Calculated properties

According to DFT (r2SCAN), Chevrel-phase Mo3Se4 has a compression modulus of 32 GPa.
According to DFT (r2SCAN), tetragonal ordered Zr0.5Ti1.5Cu [P4mm] has a compression modulus of 128 GPa.